First-principles data

osmium oxytetrafluoride (OsOF₄) (P2₁2₁2₁), Mössbauer hyperfine parameters of 189Os by r2SCAN+rVV10 => average isomer shift relative to a ¹⁸⁹Ir source -0.47 mm/s